Calculated properties

We ran r²SCAN on ruthenium-99 Mössbauer spectra of Nb6RuPd [Pm-3, cubic] and found that its isomeric shift of ruthenium referred to Ru metal is 0.16 mm/s and its Ru quadrupole coupling constant is 0.00 mm/s.
When ruthenium-99 Mössbauer spectra of Ca2RuIrGe2 [Ibam, orthorhombic] is calculated with r²SCAN, the isomeric shift of ruthenium referred to Ru metal is -0.45 mm/s, the Ru quadrupole coupling constant is 0.46 mm/s, the principal component of the electric field gradient at the ruthenium site is 5.91 ×10²¹ V/m² and the η of the EFG at Ru is 0.94.
When ruthenium-99 Mössbauer spectra of Pr3Ru2Ge2 [Pbcm, orthorhombic] is calculated with r²SCAN, the isomeric shift of ruthenium referred to Ru metal is -0.23 mm/s, the Ru quadrupole coupling constant is 1.17 mm/s, the principal component of the electric field gradient at the ruthenium site is 15.1 ×10²¹ V/m² and the η of the EFG at Ru is 0.44.
We ran r²SCAN on ruthenium-99 Mössbauer spectra of Y5Ru2In [I4/mcm, tetragonal] and found that its isomeric shift of ruthenium referred to Ru metal is 0.23 mm/s, its Ru quadrupole coupling constant is -0.48 mm/s, its principal component of the electric field gradient at the ruthenium site is -6.22 ×10²¹ V/m² and its η of the EFG at Ru is 0.13.
When ruthenium-99 Mössbauer spectra of NbRu2Pd [P4/mmm, tetragonal] is calculated with r²SCAN, the isomeric shift of ruthenium referred to Ru metal is -0.05 mm/s, the Ru quadrupole coupling constant is -0.12 mm/s, the principal component of the electric field gradient at the ruthenium site is -1.59 ×10²¹ V/m² and the η of the EFG at Ru is 0.32.
When ruthenium-99 Mössbauer spectra of CeRu2P2 [I4/mmm, tetragonal] is calculated with r²SCAN, the isomeric shift of ruthenium referred to Ru metal is -0.44 mm/s, the Ru quadrupole coupling constant is 0.00 mm/s, the principal component of the electric field gradient at the ruthenium site is 0.055 ×10²¹ V/m² and the η of the EFG at Ru is 0.00.
We ran r²SCAN on the 99Ru Mössbauer spectrum of ScRu2Sb [Fm-3m] and found that its isomeric shift of ruthenium referred to Ru metal is -0.68 mm/s and its Ru quadrupole coupling constant is 0.00 mm/s.
When ruthenium-99 Mössbauer spectra of LiAg3Ru2O6 [C2/m, monoclinic] is calculated with r²SCAN, the isomeric shift of ruthenium referred to Ru metal is -0.26 mm/s, the Ru quadrupole coupling constant is -1.03 mm/s, the principal component of the electric field gradient at the ruthenium site is -13.3 ×10²¹ V/m² and the η of the EFG at Ru is 0.03.